Crystal	Space group	Theory	Electron effective mass m_n* (density of states) [m0]	Conduction band effective density of states N_c at 300 K [per cm³]	Energy difference between the first and second conduction bands [eV]	Effective mass (holes) [m0]	m_h* (DOS) [m0]	Effective valence band density of states (300 K) [per cm³]
NaCd4P3	R-3m	r2SCAN	0.082	5.9e+17	0.72	0.53	0.97	2.4e+19